Computed values

Task: estimate the r2SCAN+rVV10 with HSE06 band edges result for a SrS(100)/Sc2O3(100) heterostructure.
Answer: ΔE_v (SrS relative to Sc2O3) 1.77 eV and ΔE_c (SrS relative to Sc2O3) -0.494 eV

Task: estimate the r2SCAN+rVV10 with HSE06 band edges result for a hexagonal Si3N4(10-10)/Bi2GeTe4(0001) heterostructure.
Answer: ΔE_v (Si3N4 relative to Bi2GeTe4) -1.56 eV and ΔE_c (Si3N4 relative to Bi2GeTe4) 3.89 eV

Q: What does r2SCAN+rVV10 with HSE06 band edges give for F-43m InSb(110) on Fm-3m Li2S(110)?
A: The ΔE_v (InSb relative to Li2S) is 1.95 eV and the ΔE_c (InSb relative to Li2S) is -2.29 eV.

Q: What does r2SCAN+rVV10 with HSE06 band edges give for a CsH(100)/Ge(100) heterostructure?
A: The ΔE_v (CsH relative to Ge) is -0.79 eV and the ΔE_c (CsH relative to Ge) is 1.76 eV.

Q: What does r2SCAN+rVV10 with HSE06 band edges give for a KMgF3(110)/GdGaO3(001) heterostructure (remark: 4f levels left out)?
A: The ΔE_v (KMgF3 relative to GdGaO3) is -3.40 eV and the ΔE_c (KMgF3 relative to GdGaO3) is 0.578 eV.

Q: What does r2SCAN+rVV10 with HSE06 band edges give for Pnma GeSe(001) on P-3m1 Ge2Sb2Te5(0001)?
A: The ΔE_v (GeSe relative to Ge2Sb2Te5) is -0.10 eV and the ΔE_c (GeSe relative to Ge2Sb2Te5) is 0.90 eV.

Task: estimate the r2SCAN+rVV10 with HSE06 band edges result for Fm-3m NaF(100) on F-43m CdSe(110).
Answer: ΔE_v (NaF relative to CdSe) -3.96 eV and ΔE_c (NaF relative to CdSe) 3.49 eV

Q: What does r2SCAN+rVV10 give for a MgGeP2(001)/ZnSe(100) heterostructure (remark: not checked against measurements)?
A: The ΔE_v (MgGeP2 relative to ZnSe) is -0.13 eV and the ΔE_c (MgGeP2 relative to ZnSe) is -0.22 eV.